Computed values

Within HSE06+SOC, p-type carriers in AgCuCdSiTe$_4$ [I-4] is found to have a Seebeck coefficient at 900 K (doping 1e+18 per cm³) of 588 μV/K, a Seebeck coefficient at 900 K (doping 1e+19 per cm³) of 410 μV/K, a Seebeck coefficient at 900 K (doping 1e+20 per cm³) of 224 μV/K and a Seebeck coefficient at 900 K (doping 1e+21 per cm³) of 98 μV/K.
amorphous As35Ge23Ag5Se37 was studied in r2SCAN+rVV10 (remark: a learned potential made the glass), where its density equals 4.900 g/cm³, its Young's modulus equals 29.0 GPa, its mean coordination equals 3.09, its mean bond length equals 2.494 Å and its formation energy equals -0.0244 eV/atom.
CaZrTeO$_6$ [P312] was studied in DFT (r2SCAN), where its lattice thermal conductivity in its best direction at 300 K by the Boltzmann equation in r2SCAN equals 7.07 W/(m K).
Within r2SCAN shifted to the HSE06 gap, NaCaBe$_2$(BO$_3$)$_2$F [Cc] is found to have an onset of direct absorption at 1 per μm of 7.50 eV, a calculated onset above band gap of 0.47 eV, an onset of direct absorption at 10 per μm of 8.57 eV, a direct absorption at 589 nm of 0.00 per μm and an efficiency of an ideal solar cell 0.5 μm thick by direct absorption of 0.0 %.
Within DFT (r2SCAN), Ca$_2$Cu$_9$Au [Imm2] is found to have a formation energy of -0.17 eV/atom.
Within DFT (r2SCAN), Fe5AlSi4 [P4/mmm] is found to have a volume of 10.4 Å³/atom.
Within r2SCAN+rVV10, amorphous Ag$_{13}$Te$_{87}$ (remark: a learned potential made the glass) is found to have a density of 6.296 g/cm³, a Young's modulus of 25.563 GPa, a mean coordination of 3.076, a mean bond length of 2.885 Å and a formation energy of 0.092 eV/atom.
CaInBi [Cmcm] was studied in r2SCAN+rVV10, where its formation energy equals -0.67 eV/atom.
Ba$_8$GaSn$_2$ [C2/m] was studied in DFT (r2SCAN), where its volume equals 45.7 Å³/atom.
Within DFT (LDA), BaAuAg [C2/m] is found to have a formation energy of -0.46 eV/atom.
Within DFT (r2SCAN), Sn [P6$_3$/mmc] is found to have a density of 7.26 g/cm³. As measured, Sn (white tin, I41/amd) has a density of 7.29 g/cm³ (288 K).
the BaMnCoP$_2$(100) surface [I-4m2] (5.7 Å film) was studied in DFT (PBEsol), where its work function equals 3.50 eV.